Computed values

ScTiNi4 in #216 | r2SCAN | Sc 3d orbital occupancy per atom: 2.0 | barycentre of the filled part of the Sc 3d band referenced to the Fermi energy: -2.45 eV | Ti 3d orbital occupancy per atom: 2.9 | barycentre of the filled part of the Ti 3d band referenced to the Fermi energy: -2.15 eV | Ni 3d orbital occupancy per atom: 8.8 | barycentre of the filled part of the Ni 3d band referenced to the Fermi energy: -2.30 eV
La5Ti5O17 in Pnnm | r²SCAN+U | O 2p orbital occupancy per atom: 4.9 | barycentre of the filled part of the O 2p band referenced to the Fermi energy: -5.42 eV
RaSbO2Br in #63 | r2SCAN | Sb 5s orbital occupancy per atom: 1.5 | occupied Sb 5s band center relative to the valence band maximum: -6.52 eV | Sb 5p orbital occupancy per atom: 1.6 | occupied Sb 5p band center relative to the valence band maximum: -3.47 eV | O 2p orbital occupancy per atom: 5.1 | occupied O 2p band center relative to the valence band maximum: -3.03 eV
NiCuBi in #129 | r2SCAN | Ni 3d orbital occupancy per atom: 9.0 | barycentre of the filled part of the Ni 3d band referenced to the Fermi energy: -1.67 eV | Cu 3d orbital occupancy per atom: 9.8 | barycentre of the filled part of the Cu 3d band referenced to the Fermi energy: -2.95 eV | Bi 6s orbital occupancy per atom: 1.8 | barycentre of the filled part of the Bi 6s band referenced to the Fermi energy: -11.23 eV
Sr2HfO4 in #138 | r2SCAN | Hf 5d orbital occupancy per atom: 1.8 | occupied Hf 5d band center relative to the valence band maximum: -2.65 eV | O 2p orbital occupancy per atom: 5.2 | occupied O 2p band center relative to the valence band maximum: -1.43 eV
Rb4AuI2Br in P2/m | r²SCAN+rVV10 | Br 4p orbital occupancy per atom: 5.8 | occupied Br 4p band center relative to the valence band maximum: -1.37 eV
CsC2N7O6 in #2 | r2SCAN | O 2p orbital occupancy per atom: 4.3 | occupied O 2p band center relative to the valence band maximum: -3.77 eV
Fe2CrO5 in C2/c | r²SCAN+U | Fe 3d orbital occupancy per atom: 5.7 | occupied Fe 3d band center relative to the valence band maximum: -5.77 eV | Cr 3d orbital occupancy per atom: 3.9 | occupied Cr 3d band center relative to the valence band maximum: -3.14 eV | O 2p orbital occupancy per atom: 5.0 | occupied O 2p band center relative to the valence band maximum: -3.21 eV
ordered TiFeNiGa0.5Al0.5 in #115 | r2SCAN | Ti 3d orbital occupancy per atom: 2.9 | barycentre of the filled part of the Ti 3d band referenced to the Fermi energy: -2.26 eV | Fe 3d orbital occupancy per atom: 7.0 | barycentre of the filled part of the Fe 3d band referenced to the Fermi energy: -1.67 eV | Ni 3d orbital occupancy per atom: 8.8 | barycentre of the filled part of the Ni 3d band referenced to the Fermi energy: -2.55 eV
Li2TlRhF6 in C2/c | r2SCAN | F 2p orbital occupancy per atom: 5.6 | occupied F 2p band center relative to the valence band maximum: -4.32 eV
Sr2Au4InAl3 in P-4m2 | r2SCAN | Al 3p orbital occupancy per atom: 2.5 | barycentre of the filled part of the Al 3p band referenced to the Fermi energy: -2.96 eV
SrY2Se3 in P-3m1 | r²SCAN+rVV10 | Y 4d orbital occupancy per atom: 2.2 | Se 4p orbital occupancy per atom: 4.8 | barycentre of the filled part of the Se 4p band referenced to the Fermi energy: -4.92 eV
RhGeS3 in #12 | r²SCAN+rVV10 | Rh 4d orbital occupancy per atom: 8.0 | occupied Rh 4d band center relative to the valence band maximum: -2.57 eV | Ge 4s orbital occupancy per atom: 1.2 | occupied Ge 4s band center relative to the valence band maximum: -11.02 eV | Ge 4p orbital occupancy per atom: 2.2 | S 3p orbital occupancy per atom: 4.4
C7H14ClNO2 in #11 | r²SCAN+rVV10 | C 2p orbital occupancy per atom: 2.8 | occupied C 2p band center relative to the valence band maximum: -3.87 eV | H 1s orbital occupancy per atom: 0.6 | occupied H 1s band center relative to the valence band maximum: -4.54 eV | O 2p orbital occupancy per atom: 4.7 | occupied O 2p band center relative to the valence band maximum: -3.40 eV
Mn4Zn5Ga2 in #10 | r2SCAN | Mn 3d orbital occupancy per atom: 5.7 | barycentre of the filled part of the Mn 3d band referenced to the Fermi energy: -2.97 eV | Zn 3d orbital occupancy per atom: 10 | barycentre of the filled part of the Zn 3d band referenced to the Fermi energy: -7.64 eV | Ga 4s orbital occupancy per atom: 1.3 | barycentre of the filled part of the Ga 4s band referenced to the Fermi energy: -7.26 eV
NbPtGa2 in #123 | r2SCAN | Ga 4p orbital occupancy per atom: 2.1 | barycentre of the filled part of the Ga 4p band referenced to the Fermi energy: -4.21 eV
Cu2MnTi3S8 in #166 | r2SCAN | Cu 3d orbital occupancy per atom: 9.6 | barycentre of the filled part of the Cu 3d band referenced to the Fermi energy: -2.52 eV | Mn 3d orbital occupancy per atom: 5.3 | barycentre of the filled part of the Mn 3d band referenced to the Fermi energy: -3.44 eV | Ti 3d orbital occupancy per atom: 2.6 | barycentre of the filled part of the Ti 3d band referenced to the Fermi energy: -3.43 eV
La3CSe2 in #70 | r²SCAN+rVV10 | La 5d orbital occupancy per atom: 1.9 | La 4f orbital occupancy per atom: 0.2 | barycentre of the filled part of the La 4f band referenced to the Fermi energy: -2.28 eV | C 2p orbital occupancy per atom: 3.2 | barycentre of the filled part of the C 2p band referenced to the Fermi energy: -1.51 eV | Se 4p orbital occupancy per atom: 4.5
FeCr2Ti3(PO4)6 in P1 | r²SCAN+U | Fe 3d orbital occupancy per atom: 6.1 | occupied Fe 3d band center relative to the valence band maximum: -3.40 eV | Cr 3d orbital occupancy per atom: 4.3 | occupied Cr 3d band center relative to the valence band maximum: -2.08 eV | Ti 3d orbital occupancy per atom: 1.9 | occupied Ti 3d band center relative to the valence band maximum: -6.52 eV
Ba2GeTeSe5 in #36 | r²SCAN+rVV10 | Ba 5p orbital occupancy per atom: 6.0 | barycentre of the filled part of the Ba 5p band referenced to the Fermi energy: -13.19 eV | Ge 4s orbital occupancy per atom: 1.5 | barycentre of the filled part of the Ge 4s band referenced to the Fermi energy: -8.78 eV | Ge 4p orbital occupancy per atom: 2.3 | Te 5s orbital occupancy per atom: 1.9
WPt12Ga3 in #123 | r2SCAN | Ga 4p orbital occupancy per atom: 2.1 | barycentre of the filled part of the Ga 4p band referenced to the Fermi energy: -5.02 eV
LaMoRuP2 in #119 | r2SCAN | Ru 4d orbital occupancy per atom: 7.5 | barycentre of the filled part of the Ru 4d band referenced to the Fermi energy: -2.77 eV | P 3p orbital occupancy per atom: 3.4 | barycentre of the filled part of the P 3p band referenced to the Fermi energy: -4.48 eV
Rb3Dy3NpS8 in #166 | r²SCAN+rVV10 | S 3p orbital occupancy per atom: 4.8 | occupied S 3p band center relative to the valence band maximum: -1.82 eV
Co3SnO8 in #186 | r²SCAN+U | O 2p orbital occupancy per atom: 4.8 | occupied O 2p band center relative to the valence band maximum: -2.85 eV
YCrAl5 in P4/mmm | r2SCAN | Y 4d orbital occupancy per atom: 2.6 | barycentre of the filled part of the Y 4d band referenced to the Fermi energy: -2.53 eV | Cr 3d orbital occupancy per atom: 5.3 | barycentre of the filled part of the Cr 3d band referenced to the Fermi energy: -2.04 eV | Al 3p orbital occupancy per atom: 2.0 | barycentre of the filled part of the Al 3p band referenced to the Fermi energy: -3.12 eV
CuMnOSe in #129 | r2SCAN | Cu 3d orbital occupancy per atom: 9.2 | occupied Cu 3d band center relative to the valence band maximum: -3.06 eV | Mn 3d orbital occupancy per atom: 5.3 | occupied Mn 3d band center relative to the valence band maximum: -4.07 eV | O 2p orbital occupancy per atom: 5.2 | occupied O 2p band center relative to the valence band maximum: -4.55 eV
RbBe2CrF8 in #148 | r²SCAN+U | Rb 4p orbital occupancy per atom: 6.0 | occupied Rb 4p band center relative to the valence band maximum: -7.31 eV | Cr 3d orbital occupancy per atom: 3.8 | occupied Cr 3d band center relative to the valence band maximum: -1.93 eV | F 2p orbital occupancy per atom: 5.6 | occupied F 2p band center relative to the valence band maximum: -3.23 eV
CaIrInGa in #36 | r2SCAN | Ir 5d orbital occupancy per atom: 8.3 | barycentre of the filled part of the Ir 5d band referenced to the Fermi energy: -2.37 eV | In 5s orbital occupancy per atom: 1.2 | barycentre of the filled part of the In 5s band referenced to the Fermi energy: -5.70 eV | In 5p orbital occupancy per atom: 2.2 | barycentre of the filled part of the In 5p band referenced to the Fermi energy: -2.91 eV
Sr6Y2Al4O15 in #5 | r2SCAN | Y 4d orbital occupancy per atom: 1.3 | occupied Y 4d band center relative to the valence band maximum: -2.22 eV | Al 3p orbital occupancy per atom: 0.7 | occupied Al 3p band center relative to the valence band maximum: -2.48 eV | O 2p orbital occupancy per atom: 5.2 | occupied O 2p band center relative to the valence band maximum: -1.50 eV
calcium stannate in #62 | r2SCAN | Sn 5s orbital occupancy per atom: 0.7 | occupied Sn 5s band center relative to the valence band maximum: -6.23 eV | Sn 5p orbital occupancy per atom: 0.9 | occupied Sn 5p band center relative to the valence band maximum: -3.33 eV | O 2p orbital occupancy per atom: 5.2 | occupied O 2p band center relative to the valence band maximum: -1.48 eV
AgAu5Sn6 in #12 | r2SCAN | Sn 5p orbital occupancy per atom: 2.6 | barycentre of the filled part of the Sn 5p band referenced to the Fermi energy: -3.44 eV
La4AsTeSe2 in #10 | r²SCAN+rVV10 | La 5d orbital occupancy per atom: 2.1 | La 4f orbital occupancy per atom: 0.2 | barycentre of the filled part of the La 4f band referenced to the Fermi energy: -2.25 eV | As 4s orbital occupancy per atom: 1.5 | barycentre of the filled part of the As 4s band referenced to the Fermi energy: -10.66 eV | As 4p orbital occupancy per atom: 3.7